Simulation summary

LaGd3O4Br4 in Amm2 / r2SCAN+rVV10 / unit cell volume (24 atoms) 492.5 Å³
CoNi₃ in P6₃/mmc / EAM (force field) / unit cell volume (Z = 2) 88.09 Å³ / volume per atom 11.01 Å³
Sn₂SiGe₂ in Cm / PET-OMat-S (machine-learned potential) / unit cell volume 555.0 Å³ / number of formula units Z 4 / volume per atom 27.75 Å³
TaO in P4/nmm / PET-MAD-S 1.6 (machine-learned potential) / unit-cell volume 45.39 Å³ / number of formula units Z 2
GaAl2P3 in Imm2 / PBEsol / unit cell volume 244.3 Å³ / number of formula units Z 2
Ir₄V₂Ti₂ScY in C222 / MACE-MPA-0 (machine-learned potential) (remark: doubtful: it relaxed to a cell whose proportions differ from the given one's by over 8%) / unit cell volume (20 atoms) 366.0 Å³
MgZn2Se3 in Imm2 / r2SCAN+rVV10 / unit cell volume 283.2 Å³ / number of formula units Z 2 / volume per atom 23.60 Å³
Ga₂AgAu₄La in R3̄m / r2SCAN / unit-cell volume (hexagonal axes, Z = 3) 481.8 Å³ / volume per atom 20.07 Å³
TaZrHfTe₆ in P3m1 / rev-vdW-DF2 / cell volume V 256.7 Å³ / number of atoms in the cell 9 / volume per atom 28.52 Å³
Ti5Al2C3 in R-3m / PBE / cell volume (hexagonal axes, Z = 3) 398.4 Å³
Sc₄As₃Se in Cmmm / PBEsol / cell volume V 316.2 Å³ / number of formula units Z 2
Ba3Al6Ge2O16 in P1 / r2SCAN / unit cell volume (Z = 1) 416.9 Å³
Ag₂RhLa₈ in C2/m / r2SCAN / conventional cell volume 694.1 Å³ / number of atoms in the cell 22
SnSi₂Ge₃ in I4̄m2 / PET-OMAD-S (machine-learned potential) / unit cell volume (12 atoms) 281.3 Å³
Al₃CuLi₂O₆ in C2/m / SevenNet-l3i5 (machine-learned potential) / unit cell volume 220.7 Å³ / number of atoms in the cell 24
TiHf₂N₃ in P3̄m1 / PBEsol / volume of the conventional unit cell (6 atoms) 64.17 Å³
MgCu4In in F-43m / WC / cell volume V (Z = 4) 338.0 Å³ / volume per atom 14.08 Å³
Zn₂As₂O₇ in C2/m / PET-OMat-S (machine-learned potential) / cell volume (22 atoms) 274.8 Å³
SnSi₇ in I4̄2m / PBEsol / volume of the unit cell 344.6 Å³ / number of formula units Z 2
GaPbAg₂La₄ in R3̄m / r2SCAN / volume of the conventional unit cell (hexagonal axes) 691.1 Å³ / number of formula units Z 3
RhTa₃ in Fm3̄m / HSE06 / conventional cell volume (16 atoms) 266.1 Å³
Lu₄Ca₃O₉ in R3 / r2SCAN+rVV10 / unit-cell volume (hexagonal axes) 684.0 Å³ / number of atoms in the cell 48
Pt₃Ru₅ in P6̄m2 / PBEsol / volume of the conventional unit cell (8 atoms) 112.0 Å³
PbSnMo₂O₈ in P2₁ / HSE06 / unit cell volume 426.6 Å³ / number of formula units Z 2 / volume per atom 17.77 Å³